Simulation summary

formula; space group; functional; result
PdNiSi2; P21/m; DFT-LDA; "cell volume 103.8 Å³; number of atoms in the cell 8"
VTaLi2O6; R-3; GGA-PBE; "volume of the conventional unit cell (hexagonal axes, Z = 3) 303.1 Å³; volume per atom 10.10 Å³"
SnPb4Se3S2; Cm; GGA-PBEsol; "conventional cell volume (Z = 2) 538.5 Å³; volume per atom 26.93 Å³"
NbBiO4; P2/c; MACE-MPA-0 (machine-learned potential); "conventional cell volume (12 atoms) 163.6 Å³; volume per atom 13.63 Å³"
GaIn3La4; R-3m; HSEsol+SOC; "unit-cell volume (hexagonal axes, 24 atoms) 692.5 Å³; volume per atom 28.85 Å³"
CuIrZr2; Pmc21; r²SCAN; "conventional cell volume 145.1 Å³; number of formula units Z 2"
TaSiC2; P3m1; GGA-PBEsol; cell volume V (Z = 5) 243.5 Å³
NiSrTeO6; P312; SevenNet-0 (machine-learned potential); "volume of the unit cell (Z = 1) 123.3 Å³; volume per atom 13.70 Å³"
Ag3Zr6TiHf2; Cmmm; HSE; "cell volume 506.9 Å³; number of formula units Z 2; volume per atom 21.12 Å³"
PtSn2Se6; P-3m1; PET-OMat-S+D3(BJ) (machine-learned potential); "unit-cell volume 209.4 Å³; number of formula units Z 1"
Ni9FeTi2; P4/mmm; EAM (force field); "volume of the unit cell (12 atoms) 141.7 Å³; volume per atom 11.80 Å³"
A15 AuV3; -; r²SCAN; volume of the conventional unit cell (Z = 2) 116.5 Å³